{"compound": "Ca₄BiSb₃", "space_group": "Pm-3m", "method": "DFT (r2SCAN)", "net moment [μB/formula unit]": 0.00}
{"compound": "Ni₅AuIn₂", "space_group": "I4/mmm", "method": "DFT (r2SCAN)", "remark": "another spin order may be lower", "total magnetic moment [μB/formula unit]": 0.83}